Simulation summary

RbLiH2Br2Cl2 [C2] by revM06 => cell volume V (16 atoms) 404.3 Å³
AgIrCl2F4 [C2/m] by r2SCAN => cell volume V (16 atoms) 272.5 Å³
In2GaP2Sb [I4mm] by PBE => cell volume V (Z = 2) 274.5 Å³
SrLaAg2Sb2 [P-3m1] by PET-MAD-S 1.6 (machine-learned potential) => cell volume V 166.8 Å³, number of formula units Z 1
HfTaC2 [R-3m] by PBEsol => cell volume V (hexagonal axes) 138.2 Å³, number of formula units Z 3
Ni2CoSe4 [C2/m] by r2SCAN => cell volume V 234.9 Å³, number of atoms in the cell 14, volume per atom 16.78 Å³
Ti4MoCu [P4/mmm] by r2SCAN => cell volume V (Z = 1) 94.32 Å³
SnVO4 [I4_1md] by r2SCAN+U+rVV10 => cell volume V 261.4 Å³, number of formula units Z 4